Simulation summary

Crystal	Symmetry	Case	experimental value	Theory	Remark	Result
MgLa4Si3O13	P63, #173	at 300 K	-	r2SCAN	-	frequency below which heat is carried in 100 nm grains (50%) 56 cm-1; frequency below which heat is carried in 100 nm grains (90%) 285 cm-1
RhFe3	Pm-3m, #221	-	-	LDA	not the ground state; doubtful	lowest optical phonon at the zone centre (negative if imaginary) 105.3 cm⁻¹
PdCaAsO6	P312, #149	-	-	r2SCAN	-	resistivity times mean free path along worst axis 53.5 ×10⁻¹⁶ Ω m²; spin polarisation of current -100 %
YLa3O	Pm-3m, #221	-	-	r2SCAN	-	lowest optical phonon at the zone centre (negative if imaginary) 87.72 cm⁻¹
12R-PbI2	R-3m	-	PbI2 (CdI2 type, P-3m1): shear modulus 6.59 GPa (298 K, Hill average of single-crystal elastic constants, Brillouin scattering), Poisson's ratio 0.313 (298 K, Hill average from single-crystal constants, Brillouin scattering), bulk modulus 15.44 GPa (298 K, adiabatic, Hill average from single-crystal constants, Brillouin scattering); PbI2 (hexagonal (brucite type), P-3m1): density 6.16 g/cm³	r2SCAN+rVV10	-	shear modulus 6.8 GPa; Young's modulus 17.6 GPa; Poisson ratio 0.29; density 6.01 g/cm³; hydrostatic bulk modulus 14.1 GPa; universal anisotropy index 0.40
T2-Al2MgC2	P-3m1, #164	B_C defect, in the growth that favours it most	-	r2SCAN with HSE06 band edges	-	formation energy with Fermi level in mid gap 1.16 eV
PtPd6Mg5	Immm, #71	-	-	r2SCAN	-	plasma frequency 4.90 eV; rms Fermi velocity 7.35 ×10⁵ m/s; resistivity times mean free path 15.9 ×10⁻¹⁶ Ω m²; lowest plasma frequency 4.26 eV; highest plasma frequency 5.42 eV; resistivity times mean free path along best axis 12.4 ×10⁻¹⁶ Ω m²
LaYMo2Si2C	Cm	-	-	r2SCAN	-	permittivity at 633 nm (ε1) 6.4; permittivity at 633 nm (ε2) 20
Cr2V3N3	I4/mmm	-	-	r2SCAN	-	volume 9.8 Å³/atom
Zn5RhNi4	P4/mmm, #123	-	-	r2SCAN	-	energy of formation -0.29 eV/atom
Zn2K3Cl2F5	I4/mmm, #139	-	-	r2SCAN	-	nearest neighbours (Zn–F) 1.99 Å; nearest neighbours (Zn–Cl) 2.38 Å; nearest neighbours (K–F) 2.81 Å
La9In3C2	P-3m1	-	-	r2SCAN+rVV10	-	energy of formation -0.48 eV/atom
Ga2Sc5Sb	I4/mcm, #140	-	-	r2SCAN	-	quadrupole coupling size (Sb) 34.4 MHz; highest NQR line (Sb) 10.3 MHz
Ti4Co4SnSb3	P-43m	-	-	r2SCAN	-	volume 16.8 Å³/atom
Zr3GeO8 (101) contacted by WB2 (0001)	-	-	-	r2SCAN+rVV10 with HSE06 band edges	this method failed a lab check: a barrier's change between two metals on one substrate	electron barrier 1.17 eV; hole barrier 4.55 eV
CaAgTiP3O12	R3c, #161	-	-	r2SCAN	-	shear modulus 45.6 GPa; Young's modulus 120 GPa; Poisson ratio 0.32; density 3.36 g/cm³; hydrostatic bulk modulus 112 GPa; universal anisotropy index 0.10